Simulation summary

We ran r2SCAN on BaWO4 (barium tungstate) [#180] and found that its total magnetic moment is 0.00 μB/formula unit.

We ran r2SCAN+rVV10 on the tantalum nitride Ta3N2 [#166] and found that its magnetic moment per formula unit is 0.00 μB.

When intermetallic FeOsAl4 [#26] is calculated with PBEsol, the magnetic moment is 0.19 μB/formula unit.

When intermetallic CoNi3 [#123] is calculated with HSE06, the total magnetic moment per formula unit is 4.43 μB.

We ran r2SCAN+rVV10 on intermetallic Gd5Bi3 [#193] and found that its net moment is 0.00 μB/formula unit.

We ran r2SCAN on the zirconium manganese telluride Zr6MnTe2 [#189] and found that its total magnetic moment is 2.10 μB/formula unit.

We ran r2SCAN+rVV10 on intermetallic ZrCu2Zn [#225] and found that its magnetic moment per formula unit is 0.00 μB.

We ran r2SCAN+U on MnCrO(PO4) [#15] and found that its total magnetic moment is 2.0 μB per formula unit.

When SrCaNi2B2N2 [#129] is calculated with r2SCAN+rVV10, the magnetic moment per formula unit is 0.00 μB.

When LiCrS2 [C2/m] is calculated with LDA (VWN), the magnetic moment per formula unit is 0.00 μB.

We ran LDA on the lead cobalt rhenium oxide Pb2CoReO6 [#87] (remark: another spin order may be lower) and found that its net moment m per formula unit is 2.54 μB.

We ran rev-vdW-DF2 on intermetallic ScMn2Ga4 [#139] (remark: other calculations of this phase find no net moment) and found that its net magnetic moment is 3.97 μB per formula unit.

We ran r2SCAN on layered lithium niobite and found that its total magnetic moment is 0.00 μB/formula unit.

When ScGa2N3 [Pnma] is calculated with r2SCAN, the magnetic moment is 0.00 μB per formula unit.

When the niobium cobalt arsenide NbCo2As3 [#62] is calculated with r2SCAN+rVV10, the net magnetic moment is 0.00 μB/formula unit.

When TlCuSe4 [Pna21] is calculated with r2SCAN+rVV10, the net moment per formula unit is 0.00 μB.

We ran r2SCANh on the lithium magnesium manganese nitride Li17Mg5Mn4N16 [#1] (remark: the magnetic order is undecided) and found that its net moment is 7.00 μB/formula unit.

When ZnInF3 [Pm-3m] is calculated with r2SCAN, the magnetic moment per formula unit is 0.00 μB.

When Fe2MnNi2 [I4mm] is calculated with PBEsol (remark: doubtful; another spin order may be lower), the net magnetic moment is 3.59 μB per formula unit.

When TaIBr4 [#59] is calculated with r2SCAN, the total spin moment is 0.00 μB/formula unit.

When Cu3TaTe4 [P-43m] is calculated with r2SCAN+rVV10, the total spin moment per formula unit is 0.00 μB.

When As2O3 (arsenic trioxide) [#91] is calculated with r2SCAN+D4, the net moment is 0.00 μB/formula unit.

We ran r2SCAN on the copper indium tin oxide CuIn2SnO6 [#187] (remark: another spin order may be lower) and found that its net magnetic moment is 1.22 μB/formula unit.

When intermetallic La2YSn2 [#127] is calculated with r2SCAN, the total magnetic moment is 0.67 μB per formula unit.